DFT results

When ZnH4O2Br2 (C2/m) is calculated with SevenNet-0 (machine-learned potential) (remark: doubtful: it relaxed to a cell whose proportions differ from the given one's by over 8%), the volume of the unit cell (18 atoms) is 275.9 Å³.

When CrTe2 (chromium ditelluride) (Pa-3) is calculated with TM, the volume of the unit cell is 276.6 Å³, the number of formula units Z is 4 and the volume per atom is 23.05 Å³.